monoclinic IrLi3F7 (Cm, monoclinic) by DFT-r2SCAN → electron mass (along b) 27 m_e, electron mass (along a) 33 m_e
monoclinic BiInS (C2/m, monoclinic) by PET-OMat-S+D3(BJ) (machine-learned potential) → volume 28.7 Å³/atom
tetragonal In2Rh2La (P4/nmm, tetragonal) by DFT-r2SCAN → unscreened plasma energy of free electrons 3.64 eV, least unscreened plasma energy over polarisations 2.82 eV, lowest plasmon 11.30 eV, plasmonic quality −ε1/ε2 at 633 nm 0.13, sunlight absorbed by an opaque piece 40 %, daylight through a 10 nm film 25 %
LaIr4B4 (P42/n) by r2SCAN + spin-orbit coupling (remark: The undoped crystal's own electrons and holes change the coefficient by 10 μV/K or more up to 10²¹ per cm³ at 300 K, up to 10²¹ at 600 K and up to 10²¹ at 900 K, and the second set's often at heavier doping and lower temperature too. Those values, of which some even have their sign reversed, hang on the overlap, and on giving electrons and holes the same relaxation time. r2SCAN can close a real gap. HSE06 gives these bands no gap) → undoped Seebeck coefficient (300 K) 4 μV/K, undoped Seebeck coefficient (600 K) 8 μV/K, undoped Seebeck coefficient (900 K) 13 μV/K
tetragonal Ir2WTi3 (P4/mmm, tetragonal) by DFT-r2SCAN → field gradient Vzz (W) 28.1 ×10²¹ V/m², field gradient's asymmetry (W) 0.00
KSnH (Ama2), -1% biaxial strain in the (001) plane by DFT-r2SCAN → calculated band gap 0.58 eV
popovite (Cu5O10As2) by r2SCAN+U → largest atomic moment 0.72 μB, magnetisation 0.00 T, lead of parallel spins over the best other order -19 meV per magnetic atom
La7VO7Se5 (Cmcm) by DFT-r2SCAN → shear modulus 35.4 GPa, Young's modulus 92.0 GPa, Poisson ratio 0.30, density 6.08 g/cm³, hydrostatic bulk modulus 75.8 GPa, universal anisotropy index 0.62